DFT results

Li2AgF6 (P42/mnm)
functional: HSE06
band gap by HSE06: 2.11 eV

IrTeBr (R3m, No. 160)
functional: r2SCAN+rVV10
density: 8.60 g/cm³
energy above competing phases: 38 meV/atom
cohesive energy: 4.16 eV/atom

half-Heusler TiCoSb (F-43m, No. 216)
functional: r2SCAN+rVV10
net magnetic moment: 0.00 μB per atom

K2CdSiTe4 (C2)
functional: r2SCAN+rVV10
formation energy: -0.70 eV per atom

MnTcBr6 (P312, No. 149), double counting: following, kelvin: 600
functional: PBEsol+DMFT at 600 K, paramagnetic
paramagnet's gap by DMFT: 1.7 eV
paramagnet's largest lasting local moment along one axis by DMFT: 4.8 μB
largest instantaneous local moment along one axis by DMFT: 4.83 μB

ordered Sc0.5In0.5N (P3m1, No. 156), ε_biax = -2% in the (0001) plane
functional: PBE
calculated band gap: 1.39 eV

Fe2OBr (P4/mmm)
functional: r2SCAN+rVV10
net magnetic moment: 0.00 μB per atom

Na4H3Cl (Pm-3m, No. 221)
functional: PBE
mean electron effective mass: 0.49 electron masses